Calculations on ThAgAsO (P4/nmm, #129) with r²SCAN yield a total magnetic moment per formula unit of 0.00 μB.

With r2SCAN+U+rVV10, we obtain for CrTiF8 (I4/mcm) a total magnetic moment per formula unit of 0.00 μB.

With r2SCAN+U, we obtain for CsCrF₄ (C2/c, #15) a total magnetic moment per formula unit of 3.0 μB.

Calculations on Zn(IO3)2 (P21) with r2SCAN+U yield a total magnetic moment per formula unit of 0.00 μB.

With r²SCAN, we obtain for CoPd₅ (Cmmm, #65) a total magnetic moment per formula unit of 3.98 μB.

Calculations on HgBeSe₂ (Pna2₁, #33) with r2SCAN+rVV10 yield a total magnetic moment per formula unit of 0.00 μB.

Calculations on RbAsS₂ (C2/c, #15) with r2SCAN+rVV10 yield a total magnetic moment per formula unit of 0.00 μB.

Calculations on Mo₄GaB₄ (Immm, #71) with r²SCAN yield a total magnetic moment per formula unit of 0.00 μB.

With r²SCAN, we obtain for Ti₅Co (P4/mmm, #123) a total magnetic moment per formula unit of 0.26 μB.

Calculations on Mg₂Sc₂Sn₂O₉ (P3̄c1, #165) with r²SCAN yield a total magnetic moment per formula unit of 0.00 μB.

With r2SCAN+rVV10, we obtain for BaSr₃SbI₅ (P2/m, #10) a total magnetic moment per formula unit of 0.00 μB.

Calculations on CsAgH2 (P4/mmm) with r²SCAN yield a total magnetic moment per formula unit of 0.00 μB.